Calculated properties

CuNiSr₂Sb₂ in #187 by WC => mean density of states in a window of roughly ±0.2 eV centred on E_F 0.559 states/eV per atom